First-principles data

Formula  Space group  System  Method  Remark  Result
cadmium orthogermanate (Cd2GeO4)  R-3  -  harmonic phonons in HSE06 (as a correction to r2SCAN's)  relaxed again to a volume 11% larger than its try's  vibrational contribution to the entropy at T = 298 K at the HSE06 level 177.1 J/(mol K); heat capacity at 298 K in the harmonic approximation (HSE06) 135.8 J/(mol K); ω_upper/ω_lower of the lowest phonon gap (HSE06, 1 if none) 1.11; maximum HSE06 phonon frequency at Γ (no NAC) 796 cm^-1; HSE06 most negative phonon frequency (0 if no imaginary modes) 0 cm^-1; lowest ω_opt(Γ) from HSE06 (< 0 if imaginary) 37 cm^-1
MnPd2Au  Fm-3m  -  r²SCAN  -  E_above_hull 64 meV per atom; energy of cohesion 4.06 eV atom⁻¹; total DOS at the Fermi energy 0.23 per eV per atom; Sommerfeld constant without mass enhancement 2.16 mJ/(mol K²); ρ_calc 12.27 g/cc; spin-orbit-corrected formation energy per atom -0.347 eV atom⁻¹
Y2Mo2Ge2C  C2/m  -  r²SCAN  -  E_above_hull 0.0 meV per atom; energy of cohesion 5.62 eV atom⁻¹; total DOS at the Fermi energy 0.25 per eV per atom; Sommerfeld constant without mass enhancement 4.06 mJ/(mol K²); ρ_calc 6.91 g/cc
La2Ru2Zn  Immm  -  PBEsol+DMFT  -  γ 11.515 mJ/(mol K²)
Yb3P2S8  P-3m1  -  r2SCAN+rVV10  -  E_above_hull 101 meV per atom; energy of cohesion 4.23 eV atom⁻¹; total DOS at the Fermi energy 0.50 per eV per atom; Sommerfeld constant without mass enhancement 15.5 mJ/(mol K²); ρ_calc 4.04 g/cc; spin-orbit-corrected formation energy per atom -1.268 eV atom⁻¹
anti-CdI2-type dititanium oxide (Ti2O)  -  +2% uniaxial strain along [1-100], other dimensions held  PBEsol+DMFT  -  γ 3.078 mJ/(mol K²)
CoTh4Se2S  P2/m  -  r2SCAN+rVV10  -  E_above_hull 9 meV per atom; energy of cohesion 6.33 eV atom⁻¹; total DOS at the Fermi energy 0.61 per eV per atom; Sommerfeld constant without mass enhancement 11.44 mJ/(mol K²); ρ_calc 9.72 g/cc; spin-orbit-corrected formation energy per atom -1.469 eV atom⁻¹
Cu2Co3PtAl2  Pmmm  on the lattice of Ir2Co3PtAl2  PBEsol+DMFT  -  γ 82.32 mJ/(mol K²)